DFT results

Within r2SCAN, ZrCuSi2 (P4/nmm) is found to have a 4d-projected electron count per Zr site in the occupied bands of 3.3, an occupied Zr 4d band center relative to the Fermi level of -2.24 eV, a 3d-projected electron count per Cu site in the occupied bands of 9.7, an occupied Cu 3d band center relative to the Fermi level of -3.62 eV, a 3p-projected electron count per Si site in the occupied bands of 2.9 and an occupied Si 3p band center relative to the Fermi level of -3.12 eV.
Within r2SCAN, ordered Sc₂Mg₀.₅Zn₀.₅Ir (#166) is found to have a 3d-projected electron count per Sc site in the occupied bands of 2.0, an occupied Sc 3d band center relative to the Fermi level of -2.11 eV, a 5d-projected electron count per Ir site in the occupied bands of 8.1, an occupied Ir 5d band center relative to the Fermi level of -2.81 eV, a 3d-projected electron count per Zn site in the occupied bands of 9.9 and an occupied Zn 3d band center relative to the Fermi level of -7.45 eV.
Within r2SCAN+rVV10, La₆SnGe₂Te₃ (#12) is found to have a 5d-projected electron count per La site in the occupied bands of 2.0, a 4f-projected electron count per La site in the occupied bands of 0.1, an occupied La 4f band center relative to the Fermi level of -1.25 eV, a 5s-projected electron count per Sn site in the occupied bands of 1.3, an occupied Sn 5s band center relative to the Fermi level of -6.36 eV and a 5p-projected electron count per Sn site in the occupied bands of 3.0.
Within r2SCAN, Y₅MgIn₄ (#123) is found to have a 4d-projected electron count per Y site in the occupied bands of 2.2, an occupied Y 4d band center relative to the Fermi level of -1.73 eV, a 5s-projected electron count per In site in the occupied bands of 1.2, an occupied In 5s band center relative to the Fermi level of -5.88 eV, a 5p-projected electron count per In site in the occupied bands of 2.3 and an occupied In 5p band center relative to the Fermi level of -2.14 eV.
La4N3 (R-3m) was studied in r2SCAN+rVV10, where its 5d-projected electron count per La site in the occupied bands equals 1.6, its occupied La 5d band center relative to the Fermi level equals -2.47 eV, its 4f-projected electron count per La site in the occupied bands equals 0.2, its occupied La 4f band center relative to the Fermi level equals -2.53 eV, its 2p-projected electron count per N site in the occupied bands equals 3.9 and its occupied N 2p band center relative to the Fermi level equals -3.04 eV.
Within r2SCAN, Pt₂PdGa (#69) is found to have a 4p-projected electron count per Ga site in the occupied bands of 2.1 and an occupied Ga 4p band center relative to the Fermi level of -4.46 eV.
Within r2SCAN, MgIn5S8 (F-43m) is found to have a 5s-projected electron count per In site in the occupied bands of 1.0, an occupied In 5s band center relative to the Fermi level of -7.68 eV, a 5p-projected electron count per In site in the occupied bands of 1.5, a 3p-projected electron count per S site in the occupied bands of 4.7 and an occupied S 3p band center relative to the Fermi level of -4.50 eV.
RhIrAl₂ (#123) was studied in r2SCAN, where its 4d-projected electron count per Rh site in the occupied bands equals 8.5, its occupied Rh 4d band center relative to the Fermi level equals -3.69 eV, its 5d-projected electron count per Ir site in the occupied bands equals 8.2, its occupied Ir 5d band center relative to the Fermi level equals -4.09 eV, its 3p-projected electron count per Al site in the occupied bands equals 2.1 and its occupied Al 3p band center relative to the Fermi level equals -5.31 eV.
Tl₈Bi (#139) was studied in r2SCAN, where its 6p-projected electron count per Bi site in the occupied bands equals 3.0 and its occupied Bi 6p band center relative to the Fermi level equals -2.14 eV.
Within r2SCAN, BaRhZn₂Ga (#123) is found to have a 4s-projected electron count per Ga site in the occupied bands of 1.5, an occupied Ga 4s band center relative to the Fermi level of -6.31 eV, a 4p-projected electron count per Ga site in the occupied bands of 2.7 and an occupied Ga 4p band center relative to the Fermi level of -2.45 eV.
InCrO₄Cl (#12) was studied in r2SCAN, where its 3p-projected electron count per Cl site in the occupied bands equals 5.3, its barycentre of the filled part of the Cl 3p band referenced to the valence band edge Ev equals -1.27 eV, its 2p-projected electron count per O site in the occupied bands equals 4.7 and its barycentre of the filled part of the O 2p band referenced to the valence band edge Ev equals -2.15 eV.
Within r2SCAN, AgCdCr₄Se₈ (#216) is found to have a 4d-projected electron count per Ag site in the occupied bands of 9.7, an occupied Ag 4d band center relative to the Fermi level of -3.63 eV, a 4d-projected electron count per Cd site in the occupied bands of 10, an occupied Cd 4d band center relative to the Fermi level of -8.46 eV, a 3d-projected electron count per Cr site in the occupied bands of 4.7 and an occupied Cr 3d band center relative to the Fermi level of -1.99 eV.
La2RhIrB2N2 (P-4m2) was studied in r2SCAN, where its 5d-projected electron count per La site in the occupied bands equals 1.6, its occupied La 5d band center relative to the Fermi level equals -3.40 eV, its 4f-projected electron count per La site in the occupied bands equals 0.2, its occupied La 4f band center relative to the Fermi level equals -2.69 eV, its 4d-projected electron count per Rh site in the occupied bands equals 8.2 and its occupied Rh 4d band center relative to the Fermi level equals -2.93 eV.
SrCu₂Ga₃ (#63) was studied in r2SCAN, where its 3d-projected electron count per Cu site in the occupied bands equals 9.7, its occupied Cu 3d band center relative to the Fermi level equals -3.64 eV, its 4s-projected electron count per Ga site in the occupied bands equals 1.2, its occupied Ga 4s band center relative to the Fermi level equals -6.95 eV, its 4p-projected electron count per Ga site in the occupied bands equals 2.6 and its occupied Ga 4p band center relative to the Fermi level equals -3.32 eV.
Hf4C2BiSe (P-6m2) was studied in r2SCAN, where its 6p-projected electron count per Bi site in the occupied bands equals 3.4, its occupied Bi 6p band center relative to the Fermi level equals -3.72 eV, its 4p-projected electron count per Se site in the occupied bands equals 4.5 and its occupied Se 4p band center relative to the Fermi level equals -5.08 eV.
Ba₂CuPtO₆ (#164) was studied in r2SCAN+U, where its 5p-projected electron count per Ba site in the occupied bands equals 5.9, its occupied Ba 5p band center relative to the Fermi level equals -11.26 eV, its 3d-projected electron count per Cu site in the occupied bands equals 9.0, its occupied Cu 3d band center relative to the Fermi level equals -4.86 eV, its 5d-projected electron count per Pt site in the occupied bands equals 7.4 and its occupied Pt 5d band center relative to the Fermi level equals -4.42 eV.